| Compound | Case | Method | Depth ΔE of the deepest defect level from the closer of E_c and E_v [eV] | Defect donor level below the conduction band edge [eV] | Acceptor level of interstitial hydrogen above the valence-band maximum [eV] |
|---|---|---|---|---|---|
| zinc-blende beryllium selenide | H_{i} | r2SCAN, against HSE06's band edges | 1.67 | 1.82 | 1.67 |